r2SCAN meta-GGA gives YSc3Se6 [P21/m] an elastic constant (C11) of 73.1 GPa, an elastic constant (C12) of 31.2 GPa, an elastic constant (C13) of 44.1 GPa, an elastic constant (C22) of 127 GPa, an elastic constant (C23) of 43.9 GPa and an elastic constant (C33) of 123 GPa.